crystal & space group & theory & result \\
\hline
tetragonal dicobalt boride (Co2B) & I4/mcm, no. 140 & SevenNet-l3i5 (machine-learned potential) & volume of the conventional unit cell (Z = 4) 104.5 Å³ \\
cubic BaO6PoRa2 & Fm-3m, no. 225 & PBEsol & volume of the conventional unit cell 735.2 Å³; number of formula units Z 4 \\
trigonal AlAs2Ga & P3m1, no. 156 & PET-OMat-S+D3(BJ) (machine-learned potential) & volume of the conventional unit cell (4 atoms) 91.38 Å³ \\
rhombohedral CsTe2Y & R-3m, no. 166 & HSE06 & volume of the conventional unit cell (hexagonal axes, 12 atoms) 476.2 Å³ \\